Calculated properties

monoclinic zirconium chromium phosphide (ZrCr₅P₃) in P2₁/m, monoclinic; r2SCAN meta-GGA; K0: 137 GPa
monoclinic NbW₂Cu₂Al₄ intermetallic in C2/m, monoclinic; SevenNet-l3i5 (machine-learned potential); K0: 176 GPa
monoclinic gold niobium sulfide (AuNb₂S₆) in C2/m, monoclinic; r2SCAN+rVV10; K0: 47 GPa
InMoO3 in R3c; r2SCAN+U; K0: 187 GPa
rhombohedral RbTi₂(PO₄)₃ in R-3c, rhombohedral; rVV10, Reuss's bound, as under hydrostatic pressure; K0: 112 GPa; vs observed: bulk modulus 104 GPa (R-3c, single crystal, high-pressure single-crystal XRD)
tetragonal FePdPt₄ intermetallic in P4/mmm, tetragonal; r2SCAN meta-GGA; K0: 235 GPa
cubic gold hafnium telluride (Au₃HfTe₄) in P-43m, cubic; r2SCAN+rVV10; K0: 32 GPa
triclinic C₁₃H₁₃NO in P-1, triclinic; r2SCAN+rVV10; K0: 13 GPa
orthorhombic Ta₆W₅Fe intermetallic in Immm, orthorhombic; r2SCAN meta-GGA; K0: 244 GPa
tetragonal ordered Hg₀.₆Zn₀.₄Te in I-4m2, tetragonal; DFT (PBEsol); K0: 45 GPa
NaAuI6 in P-1; r2SCAN+rVV10; K0: 9 GPa
Mg4HgS5 in R3m; r2SCAN meta-GGA; K0: 59 GPa
Ca5LaMg4 in P4/mmm; r2SCAN meta-GGA; K0: 24 GPa
TiMo2Ge6 in C222; r2SCAN meta-GGA; K0: 158 GPa
orthorhombic CaLaCuSeS₂ in Cmcm, orthorhombic; r2SCAN meta-GGA; K0: 48 GPa
tetragonal BeAu₂SiTe₄ in I-4, tetragonal; r2SCAN meta-GGA; K0: 58 GPa
tetragonal Cu₂GaBS₄ in I-4, tetragonal; r2SCAN meta-GGA; K0: 101 GPa
trigonal vanadium manganese gallium carbide (VMn₃Ga₂C₂) in P3m1, trigonal; r2SCAN meta-GGA; K0: 162 GPa
Sr8AuBi5 in I-4; r2SCAN+rVV10; K0: 32 GPa
monoclinic barium zinc iron fluoride (BaZnFeF₇) in P2₁/c, monoclinic; r2SCAN+U; K0: 65 GPa
trigonal platinum chromium telluride (PtCr₂Te₆) in P-31m, trigonal; r2SCAN+rVV10; K0: 39 GPa
tetragonal cesium palladium hydride (Cs₂PdH₄) in I4/mmm, tetragonal; r2SCAN meta-GGA; K0: 12 GPa
orthorhombic bismuth gallium oxide (BiGaO₃) in Pmc2₁, orthorhombic; SevenNet-l3i5+D3(BJ) (machine-learned potential); K0: 101 GPa
orthorhombic Au₂CdPbS₂Se₂ in Fmm2, orthorhombic; DFT (PBEsol); K0: 60 GPa